r2SCAN predicts that Fr₂Mg₃F₈ (C2/m) has an electron mass (along b) of 0.39 m_e, an electron mass (at 2° from c) of 0.42 m_e and an electron mass (at 2° from the normal to the bc plane) of 0.78 m_e.